HfInS5Sc (Cm, No. 8) by r²SCAN+rVV10 => volume of the conventional unit cell 359.7 Å³, number of formula units Z 2
Ag7Te4 (P1, No. 1) by r²SCAN+rVV10 => volume of the conventional unit cell 255.9 Å³, number of atoms in the cell 11